Computed values

- La3CdO (space group Imma, no. 74): r²SCAN+rVV10 unit cell volume (Z = 4) 517.6 Å³
- CoScO3 (space group Pnma, no. 62): DFT-r2SCAN unit cell volume 184.4 Å³, number of formula units Z 4, volume per atom 9.220 Å³
- gamma-germanium nitride (space group Fd-3m, no. 227): revPBE unit cell volume 584.0 Å³, number of formula units Z 8, volume per atom 10.43 Å³
- YbNiIn2 (space group Cmcm, no. 63): DFT-PBEsol unit cell volume 322.8 Å³, number of formula units Z 4
- beta-quartz GeO2 (space group P6222): DFT-PBEsol unit cell volume 147.4 Å³, number of atoms in the cell 9
- InGa3P4 (space group P3m1, no. 156): PET-OMat-S (machine-learned potential) unit cell volume 177.9 Å³, number of formula units Z 1
- BiAsSe3 (space group R3m, no. 160): vdW-DF-C09 unit cell volume (hexagonal axes, Z = 3) 386.6 Å³
- AlTaO4 (space group Cmc21): DFT-PBEsol unit cell volume 284.4 Å³, number of formula units Z 4